GGA-PBEsol gives TiFeH4 (space group P4/mmm) a volume of the conventional unit cell (6 atoms) of 35.94 Å³ and a volume per atom of 5.990 Å³.
PET-OMat-S+D3(BJ) (machine-learned potential) predicts that VMgCaI6 (space group P312, #149) has a unit-cell volume of 310.9 Å³ and a number of atoms in the cell of 9.
r2SCAN meta-GGA gives Pt4Y5 (space group C2/m, #12) a conventional cell volume of 433.7 Å³ and a number of atoms in the cell of 18.
PET-OMat-S (machine-learned potential) gives NiTiSi2 (space group Pmn21, #31) a volume of the unit cell (8 atoms) of 104.5 Å³.